Simulation summary

## Co5Ni3Si4 (Pm, No. 6), As incorporated on the Si sublattice (site 4 of 4), substitution level 1/8
HSE06 hybrid DFT results
DOS within ~0.4 eV of E_F: 0.368 states/eV per atom

## Mg3BeN2O (P4/mmm)
HSE06 hybrid DFT results
calculated bandgap energy: 2.37 eV